* InAl3AsSb3 in R3m, on the lattice of InAl3PSb3: PBEsol (remark: without LO-TO splitting) maximum zone-center phonon frequency (no LO-TO splitting) 339 1/cm
* Sr2MgP2 in Cmc21, electrons: r²SCAN + spin-orbit coupling peak τ-scaled power factor σS²/τ at 300 K 5.8 ×10¹⁰ W/(m K² s), peak τ-scaled power factor σS²/τ at 600 K 18 ×10¹⁰ W/(m K² s), peak τ-scaled power factor σS²/τ at 900 K 34 ×10¹⁰ W/(m K² s)
* barysilite Pb8MnSi6O21: HSE06 calculated minimum direct energy gap 3.82 eV, bandgap calculated with spin–orbit coupling (SOC) 3.70 eV
* CoPtF6 in P-31c: r²SCAN+U 300 K effective density of valence-band states N_V 5.1e+20 cm^-3, E(VB) − E(VB−1) in the spin channel of the valence-band maximum 0.00 eV, E_VBM − E_VBM(opposite spin) 0.30 eV
* MnSn2S4 in Cmmm: r²SCAN largest local spin moment inside an integration sphere 4.19 μ_B
* ZrPtZnIn in F-43m, (110) surface plane, 6.9 Å thick film: r²SCAN+SOC near-Fermi-level density of states (DOS, window half-width ≈ 0.2 eV) 0.594 states/eV per atom
* Y2Sc4SiS5 in C2/m: r²SCAN, for the best-conducting or the mean polarisation (remark: above a zero of ε1 at 1.83 eV that is too damped to count) lowest plasmon excitation energy (polarization-averaged or polarized along the best-conducting direction) 18.39 eV
* Ag2SiS3 in Cmc21, temperature: 300: Boltzmann equation in r²SCAN r2SCAN average phonon linewidth-to-frequency ratio at 300 K 15.5 %